Simulation summary

HSE06 hybrid DFT gives Y2Sc2Hg2O (space group I4/mmm, No. 139) a mean free path above which phonons carry half of the heat at room temperature (Boltzmann transport, HSE06) of 49.1 nm and a four-phonon scattering fraction for heat-carrying phonons at room temperature (BTE, HSE06) of 6.1 %.
r2SCAN meta-GGA predicts that Mg2Zr2Ag (space group I4/mmm, No. 139) has a λ at the reflectance dip of 520 nm and a reflectance at the dip of 58 %.
r2SCAN meta-GGA predicts that Mn2ZnC (space group R3m) has an optical absorption per unit volume of a small spherical particle in water between 400 and 700 nm of 16 μm²/μm³ and an optical absorption per unit volume of a small spherical particle in water between 700 and 1350 nm of 5.4 μm²/μm³.
r2SCAN meta-GGA gives Y11Cu4Zn9 (space group Cmmm) a ρλ figure of merit along the worst transport axis of 60.3 ×10⁻¹⁶ Ω m².
r2SCAN meta-GGA predicts that SrWO4 (space group Cmc21) has a volume of 13.5 A^3/atom.
r2SCAN meta-GGA gives the (11-22) surface plane of niobium nitride (NbN) (space group P-62m, No. 189) a surface energy of 2.54 J m⁻².
r²SCAN+rVV10 predicts that hexagonal YSi2(10-10) grown on Gd3BiO3(100) has a shortest nearest-neighbour distance across the interface of 2.21 angstrom and a potential step due to the interface dipole of 1.69 eV.
PET-MAD-S 1.6+D3(BJ) (machine-learned potential) gives ordered Hg0.25Zn0.75S0.75Te0.25 (space group R3m, No. 160) (-0.8% axial strain in the [1-100] direction) a volume of 22.5 A^3/atom.